{"compound": "CuAl2(101) (I4/mcm) on an AgGaSe2(101) (I-42d) substrate", "method": "r²SCAN+rVV10", "shortest interatomic distance across the interface [Å]": 2.39, "interfacial dipole shift [eV]": 0.20}